First-principles data

Crystal & Symmetry & Method & Worst-axis ρ0λ [×10⁻¹⁶ Ω m²] \\
\hline
Ti2Pd2InGa & P-6m2, #187 & DFT-r2SCAN & 21.8 \\
MgIn6Bi2 & C2/c, #15 & r²SCAN+rVV10 & 20.4 \\
Y2Mg3Zn2 & C2/m, #12 & DFT-r2SCAN & 20.5 \\
Zr2Ti3Ge4 & P21/c, #14 & DFT-r2SCAN & 29.4 \\
SrIrGa2 & Pmmn, #59 & DFT-r2SCAN & 65.3 \\
Hf4Rh5Pt & C2/m, #12 & DFT-r2SCAN & 30.8 \\
Tb2RuB6 & Pbam, #55 & DFT-r2SCAN & 113 \\
LaNiIn4 & Pmma, #51 & DFT-r2SCAN & 34.3 \\